{"compound": "CuCr2O7·2H2O", "space_group": "P21/c", "method": "r²SCAN+U+rVV10", "electrons per atom (filled shells, H 1s)": 0.3, "band centre from the valence band top (filled shells, H 1s) [eV]": -6.95}
{"compound": "Hf3Fe2Zn intermetallic", "space_group": "#123", "method": "DFT (r2SCAN)", "electrons per atom (filled shells, Hf 5d)": 3.3, "band centre from the Fermi level (filled shells, Hf 5d) [eV]": -2.21, "electrons per atom (filled shells, Fe 3d)": 6.9, "band centre from the Fermi level (filled shells, Fe 3d) [eV]": -1.69, "electrons per atom (filled shells, Zn 3d)": 9.9, "band centre from the Fermi level (filled shells, Zn 3d) [eV]": -7.37}
{"compound": "stannite copper zinc tin selenide", "method": "DFT (r2SCAN)", "electrons per atom (filled shells, Sn 5p)": 2.0, "electrons per atom (filled shells, Se 4p)": 4.8, "band centre from the Fermi level (filled shells, Se 4p) [eV]": -3.80}
{"compound": "Zr8In intermetallic", "space_group": "#139", "method": "DFT (r2SCAN)", "electrons per atom (filled shells, Zr 4d)": 3.1, "band centre from the Fermi level (filled shells, Zr 4d) [eV]": -1.34, "electrons per atom (filled shells, In 5s)": 1.2, "band centre from the Fermi level (filled shells, In 5s) [eV]": -6.09, "electrons per atom (filled shells, In 5p)": 2.6, "band centre from the Fermi level (filled shells, In 5p) [eV]": -2.15}
{"compound": "barium zinc phosphide Ba3ZnP3", "space_group": "#64", "method": "r²SCAN+rVV10", "electrons per atom (filled shells, Ba 5p)": 6.0, "band centre from the Fermi level (filled shells, Ba 5p) [eV]": -12.80, "electrons per atom (filled shells, Zn 3d)": 10, "band centre from the Fermi level (filled shells, Zn 3d) [eV]": -6.64, "electrons per atom (filled shells, P 3p)": 4.7, "band centre from the Fermi level (filled shells, P 3p) [eV]": -1.17}
{"compound": "Cs5AsP4S12", "space_group": "#84", "method": "r²SCAN+rVV10", "electrons per atom (filled shells, S 3p)": 4.7, "band centre from the valence band top (filled shells, S 3p) [eV]": -2.17}
{"compound": "strontium mercury cadmium fluoride SrHgCd2F8", "space_group": "#47", "method": "DFT (r2SCAN)", "electrons per atom (filled shells, Hg 5d)": 9.9, "band centre from the valence band top (filled shells, Hg 5d) [eV]": -3.18, "electrons per atom (filled shells, Cd 4d)": 10, "band centre from the valence band top (filled shells, Cd 4d) [eV]": -5.00, "electrons per atom (filled shells, F 2p)": 5.8, "band centre from the valence band top (filled shells, F 2p) [eV]": -1.81}
{"compound": "scandium hafnium nitride Sc2Hf2N3", "space_group": "#12", "method": "DFT (r2SCAN)", "electrons per atom (filled shells, Sc 3d)": 1.7, "band centre from the Fermi level (filled shells, Sc 3d) [eV]": -2.77, "electrons per atom (filled shells, Hf 5d)": 2.5, "band centre from the Fermi level (filled shells, Hf 5d) [eV]": -3.71, "electrons per atom (filled shells, N 2p)": 4.1, "band centre from the Fermi level (filled shells, N 2p) [eV]": -5.09}
{"compound": "ScCoBN", "space_group": "P4/nmm", "method": "DFT (r2SCAN)", "electrons per atom (filled shells, Sc 3d)": 1.5, "band centre from the Fermi level (filled shells, Sc 3d) [eV]": -3.94, "electrons per atom (filled shells, Co 3d)": 7.9, "band centre from the Fermi level (filled shells, Co 3d) [eV]": -2.14, "electrons per atom (filled shells, B 2p)": 2.4, "band centre from the Fermi level (filled shells, B 2p) [eV]": -4.68}
{"compound": "Sr2Au4Zn2Ga intermetallic", "space_group": "#139", "method": "DFT (r2SCAN)", "electrons per atom (filled shells, Au 5d)": 9.8, "band centre from the Fermi level (filled shells, Au 5d) [eV]": -4.78, "electrons per atom (filled shells, Zn 3d)": 10, "band centre from the Fermi level (filled shells, Zn 3d) [eV]": -7.54, "electrons per atom (filled shells, Ga 4s)": 1.5, "band centre from the Fermi level (filled shells, Ga 4s) [eV]": -6.58}
{"compound": "Tl2HfSi2O7", "space_group": "P21/m", "method": "DFT (r2SCAN)", "electrons per atom (filled shells, Tl 6s)": 1.8, "band centre from the valence band top (filled shells, Tl 6s) [eV]": -2.65, "electrons per atom (filled shells, Tl 6p)": 0.5, "band centre from the valence band top (filled shells, Tl 6p) [eV]": -2.79, "electrons per atom (filled shells, Hf 5d)": 1.7, "band centre from the valence band top (filled shells, Hf 5d) [eV]": -3.63}
{"compound": "barium europium copper oxide Ba2EuCu3O7", "space_group": "#47", "method": "DFT (r2SCAN)", "electrons per atom (filled shells, Ba 5p)": 5.9, "band centre from the Fermi level (filled shells, Ba 5p) [eV]": -10.85, "electrons per atom (filled shells, Eu 5d)": 1.2, "band centre from the Fermi level (filled shells, Eu 5d) [eV]": -3.59, "electrons per atom (filled shells, Eu 4f)": 6.3, "band centre from the Fermi level (filled shells, Eu 4f) [eV]": -1.19}
{"compound": "Zn2SnGeAs4", "space_group": "#82", "method": "DFT (r2SCAN)", "electrons per atom (filled shells, Zn 3d)": 10, "band centre from the valence band top (filled shells, Zn 3d) [eV]": -7.03, "electrons per atom (filled shells, Sn 5s)": 1.3, "band centre from the valence band top (filled shells, Sn 5s) [eV]": -8.10, "electrons per atom (filled shells, Sn 5p)": 2.2, "electrons per atom (filled shells, Ge 4s)": 1.3}
{"compound": "barium scandium gallium oxide Ba2ScGaO5", "space_group": "#74", "method": "DFT (r2SCAN)", "electrons per atom (filled shells, Ga 4p)": 0.9, "band centre from the valence band top (filled shells, Ga 4p) [eV]": -3.45, "electrons per atom (filled shells, O 2p)": 5.2, "band centre from the valence band top (filled shells, O 2p) [eV]": -1.72}
{"compound": "thorium tantalum chloride ThTa6Cl18", "space_group": "#148", "method": "r²SCAN+rVV10", "electrons per atom (filled shells, Th 6d)": 1.9, "electrons per atom (filled shells, Th 5f)": 0.6, "band centre from the valence band top (filled shells, Th 5f) [eV]": -4.14, "electrons per atom (filled shells, Ta 5d)": 3.6, "band centre from the valence band top (filled shells, Ta 5d) [eV]": -3.38, "electrons per atom (filled shells, Cl 3p)": 5.3}
{"compound": "LaYCoCu intermetallic", "space_group": "#38", "method": "DFT (r2SCAN)", "electrons per atom (filled shells, Co 3d)": 7.8, "band centre from the Fermi level (filled shells, Co 3d) [eV]": -1.79, "electrons per atom (filled shells, Cu 3d)": 9.7, "band centre from the Fermi level (filled shells, Cu 3d) [eV]": -3.32}
{"compound": "YZrZn intermetallic", "space_group": "#63", "method": "DFT (r2SCAN)", "electrons per atom (filled shells, Y 4d)": 2.5, "band centre from the Fermi level (filled shells, Y 4d) [eV]": -1.70, "electrons per atom (filled shells, Zr 4d)": 3.2, "band centre from the Fermi level (filled shells, Zr 4d) [eV]": -1.31, "electrons per atom (filled shells, Zn 3d)": 9.9, "band centre from the Fermi level (filled shells, Zn 3d) [eV]": -7.27}
{"compound": "La2MnRu2 intermetallic", "space_group": "#71", "method": "DFT (r2SCAN)", "electrons per atom (filled shells, La 5d)": 2.2, "band centre from the Fermi level (filled shells, La 5d) [eV]": -2.16, "electrons per atom (filled shells, La 4f)": 0.2, "band centre from the Fermi level (filled shells, La 4f) [eV]": -1.48, "electrons per atom (filled shells, Mn 3d)": 5.4, "band centre from the Fermi level (filled shells, Mn 3d) [eV]": -3.13}